According to DFT (PBE), Si3Ge3N8 (Pm) has a volume of the conventional unit cell of 162.9 Å³ and a number of formula units Z of 1.
At the mBEEF level, Ba2MgAu (Amm2) shows a volume of the conventional unit cell (8 atoms) of 313.4 Å³.
According to r2SCAN meta-GGA, Al1 Ga1 Na2 S1 Se3 (No. 1) has a volume of the conventional unit cell of 201.8 Å³, a number of formula units Z of 1 and a volume per atom of 25.23 Å³.
According to DFT (PBEsol), WCrCo (Imma) has a volume of the conventional unit cell (12 atoms) of 145.9 Å³ and a volume per atom of 12.16 Å³.
According to DFT (PBEsol), Al2 Li4 S3 Se5 Tl2 (No. 1) has a volume of the conventional unit cell of 377.2 Å³ and a number of formula units Z of 1.
At the r2SCAN meta-GGA level, B1 In3 N2 P2 (No. 115) shows a volume of the conventional unit cell of 134.2 Å³ and a number of atoms in the cell of 8.
According to r²SCAN+rVV10, Be1 P1 Rb1 (No. 64) has a volume of the conventional unit cell (24 atoms) of 565.7 Å³.
According to DFT (PBEsol), Mn4 N1 (No. 221) (remark: doubtful) has a volume of the conventional unit cell of 50.21 Å³, a number of atoms in the cell of 5 and a volume per atom of 10.04 Å³.
According to PET-OMAD-S (machine-learned potential), Ge2 Mg1 O6 Zn1 (No. 146) has a volume of the conventional unit cell (hexagonal axes) of 295.8 Å³, a number of formula units Z of 3 and a volume per atom of 9.858 Å³.
At the r2SCAN meta-GGA level, Ba3 Hf2 O7 (No. 139) shows a volume of the conventional unit cell of 379.7 Å³ and a number of formula units Z of 2.
At the r2SCAN meta-GGA level, Ba3 Na1 O1 (No. 194) shows a volume of the conventional unit cell of 418.2 Å³, a number of atoms in the cell of 10 and a volume per atom of 41.82 Å³.
According to PET-OMAD-S (machine-learned potential), Zr4CN3 (Pm-3m) has a volume of the conventional unit cell of 96.08 Å³ and a number of atoms in the cell of 8.
At the DFT-LDA level, Se2 Te1 Zn3 (No. 44) shows a volume of the conventional unit cell (Z = 2) of 279.2 Å³.
At the r2SCAN meta-GGA level, Co4 Cu1 Fe1 Pd3 Pt3 (No. 6) shows a volume of the conventional unit cell (12 atoms) of 161.5 Å³.
According to r2SCAN meta-GGA, Al7 Cu2 Rh2 (No. 12) has a volume of the conventional unit cell (Z = 2) of 309.2 Å³ and a volume per atom of 14.06 Å³.
At the r2SCAN meta-GGA level, N4 Nb4 Ta3 V1 Zr4 (No. 107) shows a volume of the conventional unit cell (32 atoms) of 484.1 Å³ and a volume per atom of 15.13 Å³.
According to r2SCAN meta-GGA, antifluorite Rb2Se (Fm-3m) has a volume of the conventional unit cell of 521.4 Å³, a number of formula units Z of 4 and a volume per atom of 43.45 Å³.
At the GAM level, AgCuAl2 (Pmmm) shows a volume of the conventional unit cell (4 atoms) of 61.22 Å³ and a volume per atom of 15.31 Å³.
At the r2SCAN meta-GGA level, Pb2Cu2S2F3 (P4/nmm) shows a volume of the conventional unit cell (18 atoms) of 314.1 Å³.
At the r²SCAN+U+rVV10 level, Fe3 Na2 O6 (No. 2) shows a volume of the conventional unit cell (11 atoms) of 125.1 Å³.
According to r2SCAN meta-GGA, Al2 Cu1 Ni1 Ru2 (No. 99) has a volume of the conventional unit cell of 151.0 Å³ and a number of atoms in the cell of 12.
According to r2SCAN meta-GGA, Y6AuZn5 (Cmmm) has a volume of the conventional unit cell (Z = 2) of 544.6 Å³.
At the r2SCAN meta-GGA level, N3 Ti2 W2 (No. 139) shows a volume of the conventional unit cell (14 atoms) of 149.4 Å³ and a volume per atom of 10.67 Å³.
At the PET-OMAD-S (machine-learned potential) level, Al2 Cu1 (No. 123) shows a volume of the conventional unit cell (3 atoms) of 47.48 Å³.
At the HSE06 hybrid DFT level, Au2 Ga1 Ti1 (No. 194) shows a volume of the conventional unit cell (8 atoms) of 138.6 Å³ and a volume per atom of 17.33 Å³.
At the r2SCAN meta-GGA level, PtAu5 (C2/m) shows a volume of the conventional unit cell of 205.3 Å³ and a number of formula units Z of 2.
According to r2SCAN meta-GGA, Au1 Be2 (No. 194) has a volume of the conventional unit cell (12 atoms) of 131.3 Å³.
According to MACE-MPA-0 (machine-learned potential), Au7 Pd1 Rh1 (No. 44) has a volume of the conventional unit cell of 311.1 Å³, a number of formula units Z of 2 and a volume per atom of 17.28 Å³.
At the r2SCAN meta-GGA level, P4 Pd4 Y3 (No. 71) shows a volume of the conventional unit cell of 382.1 Å³, a number of atoms in the cell of 22 and a volume per atom of 17.37 Å³.
According to r²SCAN+rVV10, Ag1 Cu4 O5 (No. 87) has a volume of the conventional unit cell of 211.4 Å³ and a number of atoms in the cell of 20.
According to SevenNet-l3i5 (machine-learned potential), Cd1 Pb4 S4 Te1 (No. 87) has a volume of the conventional unit cell (Z = 2) of 550.7 Å³ and a volume per atom of 27.54 Å³.
At the r2SCAN meta-GGA level, Mo1 Pt4 (No. 87) shows a volume of the conventional unit cell of 152.3 Å³ and a number of atoms in the cell of 10.